{"formula": "CsNa3I4", "sg": "Pm-3m", "xc": "PBEsol", "elastic Debye temperature [K]": 127.0}
{"formula": "trigonal WMoN2", "sg": "#156", "xc": "PBEsol", "elastic Debye temperature [K]": 393.8}